Simulation summary

1. schiavinatoite (NbBO4), (1 0 1) face: PET-MAD, on structures that it relaxed and DFT didn't (remark: on (101), C next to Nb, H to O) MLIP energy of adjacent coadsorbed CH4 fragments (MLIP-relaxed structures) 0.83 eV